First-principles data

| Compound | Symmetry | Theory | Result |
|---|---|---|---|
| YCuOS | P4/nmm | GGA-PBEsol | conventional cell volume (Z = 2) 117.1 Å³ |
| Ti₂TaNbCo₄Al₄ | No. 8 | r²SCAN | cell volume (24 atoms) 330.5 Å³; volume per atom 13.77 Å³ |
| SmCr₄Cd₈ | No. 139 | GGA-PBE | volume of the conventional unit cell 539.2 Å³; number of atoms in the cell 26 |
| ScAuGaAl₄ | No. 123 | revTPSS | cell volume (Z = 1) 123.1 Å³ |
| LiCa2Ag3 | P-3m1 | LDA | volume of the conventional unit cell (6 atoms) 124.3 Å³; volume per atom 20.72 Å³ |
| MgTiN2 | R-3m | r²SCAN | conventional cell volume (hexagonal axes) 117.2 Å³; number of atoms in the cell 12; volume per atom 9.770 Å³ |
| wurtzite indium(III) antimonide | - | MS2 | volume of the unit cell (4 atoms) 138.2 Å³; volume per atom 34.54 Å³ |
| K₃Re₂OBr₁₀ | No. 139 | MACE-MPA-0 (machine-learned potential) | unit cell volume 1069 Å³; number of atoms in the cell 32; volume per atom 33.41 Å³ |
| SrCa2NP | P4/mmm | GAM | volume of the conventional unit cell 116.9 Å³; number of atoms in the cell 5 |
| Eu2CoSi2O7 | P-421m | PBE+U | unit cell volume 343.4 Å³; number of atoms in the cell 24 |
| HgSnBiSb | No. 24 | AM05 | unit cell volume (Z = 4) 581.9 Å³ |
| A15 triniobium tin | No. 223 | r²SCAN | unit-cell volume (Z = 2) 149.2 Å³; volume per atom 18.65 Å³ |